Computed values

DFT-r2SCAN gives PdGe2 (Pnnm) a field gradient Vzz (Pd) of -1.95 ×10²¹ V/m², a field gradient's asymmetry (Pd) of 0.08, a quadrupole coupling size (Pd) of 31.1 MHz, a highest NQR line (Pd) of 9.32 MHz, a field gradient Vzz (Ge) of -9.95 ×10²¹ V/m² and a field gradient's asymmetry (Ge) of 0.62.

DFT-r2SCAN gives Ni$_4$Pd$_5$Ag intermetallic (P4/mmm) a field gradient Vzz (Ag) of -1.23 ×10²¹ V/m² and a field gradient's asymmetry (Ag) of 0.00.

DFT-r2SCAN predicts that P$_2$SeO$_7$ (Pa-3) has a field gradient Vzz (P) of 4.84 ×10²¹ V/m², a field gradient's asymmetry (P) of 0.00, a field gradient Vzz (Se) of 6.21 ×10²¹ V/m² and a field gradient's asymmetry (Se) of 0.00.

DFT-r2SCAN gives the platinum aluminum germanide Pt$_6$AlGe (P4/mmm) a field gradient Vzz (Al) of -0.15 ×10²¹ V/m², a field gradient's asymmetry (Al) of 0.00, a quadrupole coupling size (Al) of 0.516 MHz, a highest NQR line (Al) of 0.155 MHz, a field gradient Vzz (Ge) of 0.87 ×10²¹ V/m² and a field gradient's asymmetry (Ge) of 0.00.